Simulation summary

According to DFT (r2SCAN), Na4CdTl3 (P-4m2) has an energy above hull of 0.0 meV/atom, a cohesive energy of 1.62 eV/atom, a states at Fermi level of 0.24 per eV per atom, an unenhanced Sommerfeld coefficient of 4.56 mJ/(mol K²), a density of 6.66 g/cm³ and a formation energy with spin-orbit coupling of -0.201 eV/atom.

According to DFT (r2SCAN), hexagonal EuGe3 (P63/mmc, no. 194) has an energy above hull of 98 meV/atom, a cohesive energy of 3.81 eV/atom, a states at Fermi level of 0.44 per eV per atom, an unenhanced Sommerfeld coefficient of 4.20 mJ/(mol K²) and a density of 7.06 g/cm³.

According to DFT (r2SCAN), Sc5CO5 (C2/m) has an energy above hull of 57 meV/atom, a cohesive energy of 6.91 eV/atom, a states at Fermi level of 0.18 per eV per atom, an unenhanced Sommerfeld coefficient of 4.6 mJ/(mol K²) and a density of 4.01 g/cm³.

According to DFT (r2SCAN), ZrNi4As2 (P42/mnm) has an energy above hull of 0.0 meV/atom, a cohesive energy of 4.86 eV/atom, a states at Fermi level of 0.74 per eV per atom, an unenhanced Sommerfeld coefficient of 12.18 mJ/(mol K²) and a density of 8.58 g/cm³.

According to DFT (r2SCAN), MnFe2Ir (P4/mmm) has an energy above hull of 51 meV/atom, a cohesive energy of 5.11 eV/atom, a states at Fermi level of 0.47 per eV per atom, an unenhanced Sommerfeld coefficient of 4.44 mJ/(mol K²), a density of 11.6 g/cm³ and a formation energy with spin-orbit coupling of -0.191 eV/atom.

According to DFT (r2SCAN), hexagonal ZnAuAg (P-6m2, no. 187) has an energy above hull of 48 meV/atom, a cohesive energy of 2.71 eV/atom, a states at Fermi level of 0.27 per eV per atom, an unenhanced Sommerfeld coefficient of 1.89 mJ/(mol K²), a density of 12.4 g/cm³ and a formation energy with spin-orbit coupling of -0.127 eV/atom.

At the DFT (r2SCAN) level, Mg3CuSn (Pmma) shows an energy above hull of 172 meV/atom, a cohesive energy of 2.49 eV/atom, a states at Fermi level of 0.33 per eV per atom, an unenhanced Sommerfeld coefficient of 3.90 mJ/(mol K²), a density of 4.15 g/cm³ and a formation energy with spin-orbit coupling of -0.028 eV/atom.

At the r2SCAN+rVV10 level, hexagonal Bi2WY6 (P-62m, no. 189) shows an energy above hull of 73 meV/atom, a cohesive energy of 4.85 eV/atom, a states at Fermi level of 0.49 per eV per atom, an unenhanced Sommerfeld coefficient of 10.44 mJ/(mol K²), a density of 7.30 g/cm³ and a formation energy with spin-orbit coupling of -0.433 eV/atom.

According to DFT (r2SCAN), orthorhombic Zn4Au2Pt (Cmmm, no. 65) has an energy above hull of 53 meV/atom, a cohesive energy of 2.93 eV/atom, a states at Fermi level of 0.29 per eV per atom, an unenhanced Sommerfeld coefficient of 4.76 mJ/(mol K²), a density of 12.4 g/cm³ and a formation energy with spin-orbit coupling of -0.297 eV/atom.

At the DFT (r2SCAN) level, orthorhombic Ga4CuIrSr2 (Amm2, no. 38) shows an energy above hull of 42 meV/atom, a cohesive energy of 3.75 eV/atom, a states at Fermi level of 0.45 per eV per atom, an unenhanced Sommerfeld coefficient of 8.56 mJ/(mol K²), a density of 7.00 g/cm³ and a formation energy with spin-orbit coupling of -0.502 eV/atom.

According to DFT (r2SCAN), orthorhombic Fe2Sc3Ge7 (Cmmm, no. 65) has an energy above hull of 143 meV/atom, a cohesive energy of 4.38 eV/atom, a states at Fermi level of 0.50 per eV per atom, an unenhanced Sommerfeld coefficient of 14.2 mJ/(mol K²) and a density of 6.14 g/cm³.

At the DFT (r2SCAN) level, orthorhombic PuNiSrS3 (Cmcm, no. 63) shows an energy above hull of 20 meV/atom, a cohesive energy of 4.89 eV/atom, a states at Fermi level of 0.51 per eV per atom, an unenhanced Sommerfeld coefficient of 7.20 mJ/(mol K²), a density of 6.25 g/cm³ and a formation energy with spin-orbit coupling of -1.787 eV/atom.

According to r2SCAN+rVV10, trigonal PuCePBr2 (P3m1, no. 156) has an energy above hull of 0.0 meV/atom, a cohesive energy of 4.76 eV/atom, a states at Fermi level of 0.46 per eV per atom, an unenhanced Sommerfeld coefficient of 5.40 mJ/(mol K²), a density of 6.53 g/cm³ and a formation energy with spin-orbit coupling of -1.824 eV/atom.

At the DFT (r2SCAN) level, CaLa (Pmmn) shows an energy above hull of 28 meV/atom, a cohesive energy of 2.98 eV/atom, a states at Fermi level of 0.84 per eV per atom, an unenhanced Sommerfeld coefficient of 3.94 mJ/(mol K²) and a density of 3.70 g/cm³.

According to DFT (r2SCAN), tetragonal PdTi3N (I4/mcm, no. 140) has an energy above hull of 0.0 meV/atom, a cohesive energy of 5.71 eV/atom, a states at Fermi level of 0.52 per eV per atom, an unenhanced Sommerfeld coefficient of 6.10 mJ/(mol K²) and a density of 6.42 g/cm³.

At the DFT (r2SCAN) level, tetragonal Cu6Sr2Ge2P3 (I4/mmm, no. 139) shows an energy above hull of 41 meV/atom, a cohesive energy of 3.89 eV/atom, a states at Fermi level of 0.24 per eV per atom, an unenhanced Sommerfeld coefficient of 7.3 mJ/(mol K²) and a density of 6.15 g/cm³.

According to DFT (r2SCAN), orthorhombic WV2Si6 (C222, no. 21) has an energy above hull of 11 meV/atom, a cohesive energy of 5.44 eV/atom, a states at Fermi level of 0.37 per eV per atom, an unenhanced Sommerfeld coefficient of 7.83 mJ/(mol K²), a density of 6.54 g/cm³ and a formation energy with spin-orbit coupling of -0.395 eV/atom.

According to DFT (r2SCAN), hexagonal CoYP (P63/mmc, no. 194) has an energy above hull of 169 meV/atom, a cohesive energy of 5.16 eV/atom, a states at Fermi level of 0.49 per eV per atom, an unenhanced Sommerfeld coefficient of 3.48 mJ/(mol K²) and a density of 5.88 g/cm³.

According to DFT (r2SCAN), cubic SnAgPt2 (Fm-3m, no. 225) has an energy above hull of 116 meV/atom, a cohesive energy of 4.61 eV/atom, a states at Fermi level of 0.37 per eV per atom, an unenhanced Sommerfeld coefficient of 3.52 mJ/(mol K²), a density of 15.12 g/cm³ and a formation energy with spin-orbit coupling of -0.188 eV/atom.

At the DFT (r2SCAN) level, hexagonal SnOsPa (P-62m, no. 189) shows an energy above hull of 0.0 meV/atom, a cohesive energy of 6.37 eV/atom, a states at Fermi level of 0.37 per eV per atom, an unenhanced Sommerfeld coefficient of 2.58 mJ/(mol K²), a density of 14.14 g/cm³ and a formation energy with spin-orbit coupling of -0.480 eV/atom.

At the DFT (r2SCAN) level, orthorhombic AgBaSi (Immm, no. 71) shows an energy above hull of 68 meV/atom, a cohesive energy of 3.57 eV/atom, a states at Fermi level of 0.56 per eV per atom, an unenhanced Sommerfeld coefficient of 3.96 mJ/(mol K²) and a density of 5.38 g/cm³.

According to DFT (r2SCAN), orthorhombic Cu2Pd3Sc (Cmmm, no. 65) has an energy above hull of 101 meV/atom, a cohesive energy of 4.51 eV/atom, a states at Fermi level of 0.38 per eV per atom, an unenhanced Sommerfeld coefficient of 5.34 mJ/(mol K²) and a density of 9.37 g/cm³.

According to DFT (r2SCAN), hexagonal chromium nitride (CrN) (P63/mmc, no. 194) has an energy above hull of 223 meV/atom, a cohesive energy of 4.78 eV/atom, a states at Fermi level of 0.12 per eV per atom, an unenhanced Sommerfeld coefficient of 0.56 mJ/(mol K²) and a density of 6.24 g/cm³. In experiments on CrN (cubic, Fm-3m), the density is 6.14 g/cm³ (theoretical). In experiments on CrN (rock-salt, Fm-3m), the cohesive energy is 5.15 eV per atom.

At the DFT (r2SCAN) level, AlB2-type erbium disilicide (ErSi2) shows an energy above hull of 110 meV/atom, a states at Fermi level of 0.60 per eV per atom, an unenhanced Sommerfeld coefficient of 4.26 mJ/(mol K²) and a density of 6.69 g/cm³. In the lab, it shows a density of 7.257 g/cm³ (X-ray).